Computed values

- PtPdGeSi in P21/m: DFT-r2SCAN volume of the conventional unit cell (Z = 2) 125.3 Å³
- cubic Nb4Mn4Ni4Al3Ga in P-43m: DFT-PBEsol volume of the conventional unit cell 207.5 Å³, number of formula units Z 1
- tetragonal Au6TaNbS8 in P-4m2: r2SCAN+D3(BJ) volume of the conventional unit cell 405.0 Å³, number of formula units Z 1, volume per atom 25.31 Å³
- hexagonal Al4SnC4 in P6_3mc: DFT-r2SCAN volume of the conventional unit cell 224.8 Å³, number of formula units Z 2
- hexagonal BaTl5 in P6/mmm: DFT-PBEsol volume of the conventional unit cell (6 atoms) 193.9 Å³
- orthorhombic Rh2Si in Pnma: revTPSS volume of the conventional unit cell (12 atoms) 155.2 Å³
- triclinic C12H16Cl4N2O6Pt in P-1: r2SCAN+rVV10 volume of the conventional unit cell 442.4 Å³, number of formula units Z 1
- GeMo3C3Sn in P3m1: DFT-PBE volume of the conventional unit cell 126.3 Å³, number of formula units Z 1, volume per atom 15.79 Å³
- orthorhombic YZr2N2 in Immm: DFT-r2SCAN volume of the conventional unit cell (10 atoms) 159.5 Å³
- monoclinic HgZnGa4S8 in C2: DFT-PBE volume of the conventional unit cell 624.5 Å³, number of formula units Z 2
- cubic VWFe4 in F-43m: BEEF-vdW (remark: doubtful) volume of the conventional unit cell (24 atoms) 292.3 Å³, volume per atom 12.18 Å³
- cubic LiTaIrAl in F-43m: DFT-PBEsol volume of the conventional unit cell (Z = 4) 227.7 Å³, volume per atom 14.23 Å³
- tetragonal CrSe in P4_2/mmc: DFT-r2SCAN volume of the conventional unit cell (Z = 2) 95.48 Å³
- Gd3Ga5O12 in Ia-3d: DFT-PBEsol volume of the conventional unit cell (Z = 8) 1883 Å³
- hcp Pb: DFT (LDA) volume of the conventional unit cell (2 atoms) 57.59 Å³, volume per atom 28.79 Å³
- trigonal GaSnO3 in P-31m: DFT-PBEsol volume of the conventional unit cell 147.4 Å³, number of atoms in the cell 10
- rhombohedral ZrTaC2 in R-3m: DFT-r2SCAN volume of the conventional unit cell (hexagonal axes, 12 atoms) 143.8 Å³
- YbGa in Pm-3m: DFT-r2SCAN volume of the conventional unit cell (2 atoms) 45.16 Å³
- monoclinic TiTa2W3 in P2/m: EAM (force field) volume of the conventional unit cell 100.5 Å³, number of atoms in the cell 6
- Sr2LaMn3O9 in C2/m: PBE+U volume of the conventional unit cell 709.8 Å³, number of formula units Z 4, volume per atom 11.83 Å³
- monoclinic Ba2LaTaO6 in C2/m: DFT-r2SCAN volume of the conventional unit cell (Z = 2) 323.7 Å³, volume per atom 16.19 Å³
- Cs2HBr in P4/mmm: r2SCAN+rVV10 volume of the conventional unit cell (Z = 1) 133.7 Å³
- ZrTaGa in Imma: DFT-HSE06 volume of the conventional unit cell 225.6 Å³, number of formula units Z 4
- tetragonal Sr3Sn2O7 in I4/mmm: rigid-ion Morse (force field) volume of the conventional unit cell (Z = 2) 345.3 Å³